Calculated properties

Crystal, Space group, Functional, Result
trigonal Co2AlSn2, P-3m1, MACE-MPA-0 (machine-learned potential), unit cell volume (Z = 1) 80.57 Å³; volume per atom 16.11 Å³
AlB2-type hafnium diboride, P6/mmm, MACE-MPA-0 (machine-learned potential), unit cell volume 29.95 Å³; number of atoms in the cell 3; volume per atom 9.985 Å³